Calculated properties

Q: What does PBEsol+DMFT give for CoPdAs [P4/nmm] (on the lattice of CoCuAs)?
A: The Sommerfeld parameter γ is 2.157 mJ/(mol K²).

Q: What does DFT-r2SCAN give for MnCo₄Zn₂ [Cmmm]?
A: The E_hull is 86 meV per atom, the cohesive energy (E_coh) is 3.59 eV per atom, the total DOS at the Fermi energy is 0.69 per eV per atom, the unenhanced Sommerfeld coefficient γ is 11.34 mJ/(mol K²) and the theoretical density is 8.02 g/cm³.

Q: What does DFT-r2SCAN give for Mg₃Fe₂Ga [Fd3̄m]?
A: The E_hull is 43 meV per atom, the cohesive energy (E_coh) is 2.93 eV per atom, the total DOS at the Fermi energy is 0.39 per eV per atom, the unenhanced Sommerfeld coefficient γ is 5.52 mJ/(mol K²) and the theoretical density is 4.07 g/cm³.

Task: estimate the PBEsol+DMFT result for TaV₂S₄Se₂ [P3m1].
Answer: Sommerfeld parameter γ 34.128 mJ/(mol K²)

Task: estimate the DFT-r2SCAN result for Ni₃Sn₂ with 6 of 12 Ni atoms replaced by Pt and 3 of 8 Sn atoms by Bi (remark: it fails the test of stability).
Answer: relative volume of formation -13.3 %, formation enthalpy ΔHf -0.261 eV/atom and energy above competing phases 0.11 eV/atom

Q: What does DFT-r2SCAN give for Ni₂In with 2 of 16 Ni atoms replaced by Cu and 2 of 8 In atoms by Sb?
A: The relative volume of formation is -16.15 %, the formation enthalpy ΔHf is -0.0595 eV/atom and the energy above competing phases is 0.0942 eV/atom.

Task: estimate the DFT-r2SCAN result for La4Cu2In5 [P2/m].
Answer: E_hull 108 meV per atom, cohesive energy (E_coh) 3.68 eV per atom, total DOS at the Fermi energy 0.82 per eV per atom, unenhanced Sommerfeld coefficient γ 21.2 mJ/(mol K²) and theoretical density 6.98 g/cm³

Task: estimate the PBEsol+DMFT result for TaPd₇ [I4/mmm].
Answer: Sommerfeld parameter γ 5.176 mJ/(mol K²)

Q: What does PET-MAD, harmonic, on a structure that the potential relaxed and DFT didn't give for LaSi₃As₅ [Cmcm]?
A: The edge ratio ν_high/ν_low of the lowest-lying vibrational band gap predicted by an ML potential (1 for a gapless spectrum) is 1.3, the EZP (ML potential) is 38.5 meV per atom and the vibrational entropy at 298 K from a machine-learning potential is 281.7 J/(mol K).

Q: What does DFT-r2SCAN give for U₃Cu₂Sb₃ [P6₃/mmc]?
A: The cohesive energy (E_coh) is 4.49 eV per atom, the total DOS at the Fermi energy is 0.35 per eV per atom, the unenhanced Sommerfeld coefficient γ is 6.56 mJ/(mol K²), the theoretical density is 9.86 g/cm³ and the formation enthalpy with spin-orbit coupling is -0.497 eV per atom.

Q: What does PBEsol+DMFT give for C11b Zr₂Pd?
A: The Sommerfeld parameter γ is 5.388 mJ/(mol K²).

Q: What does DFT-r2SCAN give for Ca3Au4Bi [R-3m]?
A: The E_hull is 95 meV per atom, the cohesive energy (E_coh) is 3.51 eV per atom, the total DOS at the Fermi energy is 0.39 per eV per atom, the unenhanced Sommerfeld coefficient γ is 7.36 mJ/(mol K²), the theoretical density is 9.85 g/cm³ and the formation enthalpy with spin-orbit coupling is -0.711 eV per atom.